Simulation summary

stannite-type Cu2HgGeS4 was studied in derived from AMSET without the carriers' screening of phonons (r2SCAN's bands fitted to HSE06's, with spin-orbit coupling), and from the phonons' Boltzmann equation (r2SCAN), where its peak n-type ZT at 600 K with the lattice thermal conductivity scaled from 300 K equals 0.323. Within derived from AMSET without the carriers' screening of phonons (r2SCAN's bands fitted to HSE06's, with spin-orbit coupling), and from the phonons' Boltzmann equation (r2SCAN), monoclinic NaLi2BaYCd2Sb4 in P21/m (temperature: 300) is found to have a peak n-type ZT at 600 K with the lattice thermal conductivity scaled from 300 K of 0.9. Within derived from AMSET without the carriers' screening of phonons (r2SCAN's bands fitted to HSE06's, with spin-orbit coupling), and from the phonons' Boltzmann equation (r2SCAN+rVV10), tetragonal Bi2OS2 in P4/nmm is found to have a peak n-type ZT at 600 K with the lattice thermal conductivity scaled from 300 K of 0.513. Within derived from AMSET without the carriers' screening of phonons (r2SCAN's bands fitted to HSE06's, with spin-orbit coupling), and from the phonons' Boltzmann equation (r2SCAN), tetragonal AgCu2TaTe4 in P-42m (temperature: 300) is found to have a peak n-type ZT at 600 K with the lattice thermal conductivity scaled from 300 K of 0.65. hexagonal Sc2O2S in P63/mmc was studied in derived from AMSET without the carriers' screening of phonons (r2SCAN's bands fitted to HSE06's, with spin-orbit coupling), and from the phonons' Boltzmann equation (r2SCAN+rVV10), where its peak n-type ZT at 600 K with the lattice thermal conductivity scaled from 300 K equals 0.0393.